Simulation summary

Q: What does DFT (PBEsol) give for orthorhombic TaPt5 (Cmmm) (8 GPa)?
A: The atomic volume is 14.9 Å³/atom.

Q: What does r2SCAN+rVV10 give for chalcopyrite MgGeP2 (110) with an orthorhombic SrCaSn (001) overlayer?
A: The work of interfacial separation is 1.27 J/m2, the minimum distance across the interface d_min is 2.68 Å and the interface dipole Δ is -1.45 eV.

Q: What does r2SCAN+rVV10 give for 1T-Gd2CCl2 (at 300 kelvin)?
A: The force from third-order IFCs as % of that from second-order IFCs at classical thermal displacements is 18, the percentage of the inverse lifetime of heat-carrying phonons due to four-phonon collisions is 6 and the coherence contribution to lattice thermal conductivity in percent is 2.

Q: What does DFT (r2SCAN) give for cubic AlCr5S8 (F-43m)?
A: The formation energy is -1.08 eV atom⁻¹.

Q: What does DFT (r2SCAN) give for Cu substituting for Ir (6-fold site) in Mn4Ir7Ge6 (Im-3m) (1 in 14) (remark: not the ground state)?
A: The unit-cell parameter a is 8.034 Å, the average of the 6 shortest interatomic distances from the doping site is 2.467 Å and the ΔV/V (per-atom volumes) is -0.144 %.

Q: What does DFT (r2SCAN) give for trigonal SrGaGeH (P3m1) (remark: signs depend on the cell's orientation)?
A: The NLO coefficient d33 is 87.7 pm/V, the NLO coefficient d22 is 41.8 pm/V and the NLO coefficient d31 is 38.7 pm/V.

Q: What does r2SCAN with HSE06 band edges give for Zr on CdS(0001) (remark: this method failed a lab check: a barrier's change between two contacts on one III–V crystal; this method failed a lab check: a barrier's change between two nitrides or other such compounds on Si or Ge)?
A: The E_c − E_F at the interface is -0.503 eV and the E_F − E_v at the interface is 2.67 eV.

Q: What does DFT (PBEsol) give for LaNb2Os2 (I4/mmm)?
A: The bulk elastic modulus is 171 GPa.